Simulation summary

NbTcP (Pnma) / r2SCAN / electrons per atom (filled shells, Nb 4d) 4.3 / band centre from the Fermi level (filled shells, Nb 4d) -2.97 eV / electrons per atom (filled shells, Tc 4d) 6.2 / band centre from the Fermi level (filled shells, Tc 4d) -2.77 eV / electrons per atom (filled shells, P 3p) 3.5 / band centre from the Fermi level (filled shells, P 3p) -5.41 eV